formula  space group  theory  result
CaSn4Te5  I4/mmm  r2SCAN meta-GGA  unit cell volume (20 atoms) 651.8 Å³
Rb8Au3O2  P-1  r2SCAN meta-GGA  volume of the unit cell 437.4 Å³; number of atoms in the cell 13; volume per atom 33.65 Å³
C4Cl3CoO4Pb  R3, #146  r2SCAN+D3(BJ)  unit cell volume (hexagonal axes) 785.1 Å³; number of formula units Z 3
FrNa2AsTe4  I-42m, #121  PET-MAD-S 1.6 (machine-learned potential)  unit cell volume (16 atoms) 653.2 Å³
WPt4  I4/m  PET-MAD-S 1.6 (machine-learned potential)  unit cell volume (10 atoms) 152.5 Å³; volume per atom 15.25 Å³
iridium  P63/mmc, #194  r2SCAN+SOC  conventional cell volume 57.01 Å³; number of atoms in the cell 4
CdPbSTe  Pmm2, #25  PET-OMAD-S (machine-learned potential)  volume of the conventional unit cell 116.9 Å³; number of atoms in the cell 4; volume per atom 29.21 Å³
GdCu3Mn4O12  Im-3  r2SCAN meta-GGA  cell volume 380.4 Å³; number of formula units Z 2; volume per atom 9.510 Å³
TiNb3C2P2  P3m1  MACE-MPA-0 (machine-learned potential)  unit-cell volume (Z = 1) 107.2 Å³
LiAuO2  I4122, #98  r2SCAN meta-GGA  cell volume V 187.8 Å³; number of atoms in the cell 16
Ga2CS  I-42d, #122  GGA-PBEsol  unit cell volume (16 atoms) 250.4 Å³
tantalum carbide  P63mc, #186  SevenNet-l3i5 (machine-learned potential)  unit cell volume (16 atoms) 224.9 Å³; volume per atom 14.06 Å³
barium magnesium fluoride  R-3m, #166  GGA-PBEsol  unit cell volume (hexagonal axes) 265.0 Å³; number of formula units Z 3
Ag2InAsSe4  Aem2, #39  GGA-PBEsol  unit cell volume (32 atoms) 849.3 Å³
Ta2CB  P-6m2, #187  AM05  unit cell volume 53.76 Å³; number of atoms in the cell 4
HfZrAu3In3  Fmm2, #42  PET-MAD-S 1.6 (machine-learned potential)  volume of the unit cell 1267 Å³; number of formula units Z 8